Cr2Ti4O11 (P-1) by r2SCAN+U → electron occupation of the 3d subshell per chromium atom 4.1, normalized first moment of the occupied Cr 3d projected density of states about the VBM -2.54 eV, electron occupation of the 3d subshell per titanium atom 1.8, normalized first moment of the occupied Ti 3d projected density of states about the VBM -4.47 eV, electron occupation of the 2p subshell per oxygen atom 4.9, normalized first moment of the occupied O 2p projected density of states about the VBM -3.72 eV
trigonal CaAg2Cs3Cl9 (P-3m1, trigonal) by r2SCAN+rVV10 → electron occupation of the 5p subshell per cesium atom 6.0, occupied Cs 5p band center relative to the Fermi level -6.74 eV, electron occupation of the 4d subshell per silver atom 9.5, occupied Ag 4d band center relative to the Fermi level -3.50 eV, electron occupation of the 3p subshell per chlorine atom 5.6, occupied Cl 3p band center relative to the Fermi level -2.17 eV
Co3NiAs12 (R-3) by r2SCAN → electron occupation of the 4p subshell per arsenic atom 3.4, occupied As 4p band center relative to the Fermi level -4.28 eV
monoclinic Sn2Ag5Te7 (C2, monoclinic) by r2SCAN+rVV10 → electron occupation of the 4d subshell per silver atom 9.9, occupied Ag 4d band center relative to the Fermi level -4.01 eV, electron occupation of the 5s subshell per tin atom 1.4, occupied Sn 5s band center relative to the Fermi level -8.05 eV, electron occupation of the 5p subshell per tin atom 2.2, electron occupation of the 5s subshell per tellurium atom 1.8
trigonal PaP2O6F2 (P-3m1, trigonal) by r2SCAN+rVV10 → electron occupation of the 2p subshell per oxygen atom 4.8, normalized first moment of the occupied O 2p projected density of states about the VBM -6.02 eV, electron occupation of the 2p subshell per fluorine atom 5.3, normalized first moment of the occupied F 2p projected density of states about the VBM -8.33 eV
hexagonal MgCN2 (P6_3/mmc, hexagonal) by r2SCAN → electron occupation of the 2p subshell per carbon atom 1.9, normalized first moment of the occupied C 2p projected density of states about the VBM -5.05 eV, electron occupation of the 2p subshell per nitrogen atom 4.2, normalized first moment of the occupied N 2p projected density of states about the VBM -3.62 eV
rhombohedral CrMo3Hf2 (R-3m, rhombohedral) by r2SCAN → electron occupation of the 5d subshell per hafnium atom 2.9, occupied Hf 5d band center relative to the Fermi level -1.72 eV, electron occupation of the 4d subshell per molybdenum atom 5.3, occupied Mo 4d band center relative to the Fermi level -2.28 eV, electron occupation of the 3d subshell per chromium atom 5.0, occupied Cr 3d band center relative to the Fermi level -1.75 eV
KGe2SbBr8 (P-1) by r2SCAN+rVV10 → electron occupation of the 3p subshell per potassium atom 6.0, normalized first moment of the occupied K 3p projected density of states about the VBM -12.86 eV, electron occupation of the 4s subshell per germanium atom 1.9, normalized first moment of the occupied Ge 4s projected density of states about the VBM -6.47 eV, electron occupation of the 4p subshell per germanium atom 1.7, electron occupation of the 5s subshell per antimony atom 2.0
rhombohedral NpAlO3 (R-3c, rhombohedral) by r2SCAN+U → electron occupation of the 2p subshell per oxygen atom 5.0, normalized first moment of the occupied O 2p projected density of states about the VBM -4.60 eV
Mg17In12 (I-43m) by r2SCAN → electron occupation of the 5s subshell per indium atom 1.4, occupied In 5s band center relative to the Fermi level -5.76 eV, electron occupation of the 5p subshell per indium atom 3.0, occupied In 5p band center relative to the Fermi level -3.05 eV
orthorhombic PuI2Cl (Immm, orthorhombic) by r2SCAN+rVV10 → electron occupation of the 6d subshell per plutonium atom 1.9, electron occupation of the 5f subshell per plutonium atom 5.3, normalized first moment of the occupied Pu 5f projected density of states about the VBM -0.64 eV, electron occupation of the 5p subshell per iodine atom 5.2, normalized first moment of the occupied I 5p projected density of states about the VBM -2.08 eV, electron occupation of the 3p subshell per chlorine atom 5.3
i-MAX Al3W4Sc2C3 by r2SCAN → electron occupation of the 2p subshell per carbon atom 3.2, occupied C 2p band center relative to the Fermi level -5.19 eV
monoclinic YSbAs2 (Pm, monoclinic) by r2SCAN+rVV10 → electron occupation of the 4d subshell per yttrium atom 1.8, electron occupation of the 5s subshell per antimony atom 1.8, occupied Sb 5s band center relative to the Fermi level -9.09 eV, electron occupation of the 5p subshell per antimony atom 2.8, electron occupation of the 4s subshell per arsenic atom 1.7, occupied As 4s band center relative to the Fermi level -10.86 eV
2H-TaSe2 (P63/mmc) by r2SCAN+rVV10 → electron occupation of the 5d subshell per tantalum atom 3.9, electron occupation of the 4p subshell per selenium atom 4.3, normalized first moment of the occupied Se 4p projected density of states about the VBM -3.04 eV
Sr3RhBi3 (C2/m) by r2SCAN+rVV10 → electron occupation of the 4d subshell per rhodium atom 8.6, occupied Rh 4d band center relative to the Fermi level -1.96 eV, electron occupation of the 6s subshell per bismuth atom 1.8, occupied Bi 6s band center relative to the Fermi level -10.69 eV, electron occupation of the 6p subshell per bismuth atom 4.2, occupied Bi 6p band center relative to the Fermi level -2.15 eV
hexagonal AlZn2Pd (P6_3/mmc, hexagonal) by r2SCAN → electron occupation of the 4d subshell per palladium atom 9.5, occupied Pd 4d band center relative to the Fermi level -4.18 eV, electron occupation of the 3d subshell per zinc atom 10, occupied Zn 3d band center relative to the Fermi level -7.60 eV, electron occupation of the 3p subshell per aluminum atom 2.8, occupied Al 3p band center relative to the Fermi level -3.63 eV